DFT results

crystal; space group; theory; remark; total spin moment [μB per formula unit]
monoclinic Ta7B2; #12; r2SCAN; -; 0.00
rhombohedral Ca2Ni9Zn8; #166; r2SCAN; -; 0.00
Cu2In2HfSnO8; Imm2; PBEsol; -; 0.35
orthorhombic Fe10Pd17Al3; #35; r2SCAN; the magnetic order is undecided; 0.00
MnCd3Te4; P-43m; HSE06; not the ground state; 5.00
tetragonal LaCoPbN; #129; r2SCAN; another spin order may be lower; 1.42
monoclinic bromotrifluoromethane (CBrF3); #4; r2SCAN+rVV10; -; 0.00
V2O3; C2/c; r2SCAN+U; -; 0.00